First-principles data

DFT (PBEsol) predicts that Co2Cu3Al2 (space group #160) has a cell volume V (hexagonal axes) of 251.4 Å³ and a number of atoms in the cell of 21.
r2SCAN+D3(BJ)-ATM predicts that LiAuO (space group #139) has a cell volume V (Z = 8) of 316.1 Å³ and a volume per atom of 13.17 Å³.
r2SCAN meta-GGA gives InAl3N4 (space group #8) a cell volume V of 185.9 Å³ and a number of formula units Z of 2.
vdW-DF3-opt2 predicts that KAuCd2 (space group #160) has a cell volume V (hexagonal axes) of 355.1 Å³ and a number of atoms in the cell of 12.
Stillinger-Weber (force field) gives Zn4SeSTe2 (space group #82) a cell volume V of 397.9 Å³ and a number of formula units Z of 2.
PBE+D3(BJ) gives InBNSb (space group #8) a cell volume V of 145.3 Å³ and a number of formula units Z of 2.
r2SCAN+U predicts that Ca2CrTaO6 (space group #11) has a cell volume V (Z = 2) of 230.6 Å³.
r2SCAN+rVV10 predicts that Rb3Ag3MgBr8 (space group #166) has a cell volume V (hexagonal axes) of 1416 Å³ and a number of formula units Z of 3.